DFT results

## amorphous Si58La16Ti15B11 oxide
r2SCAN+rVV10 results
remark: a learned potential made the glass
vibrational specific heat (harmonic, T = 100 K): 0.236 J/g·K
vibrational specific heat (harmonic, T = 150 K): 0.354 J/g·K
vibrational specific heat (harmonic, T = 200 K): 0.449 J/g·K
vibrational specific heat (harmonic, T = 250 K): 0.528 J/g·K
vibrational specific heat (harmonic, T = 300 K): 0.593 J/g·K
vibrational specific heat (harmonic, T = 400 K): 0.690 J/g·K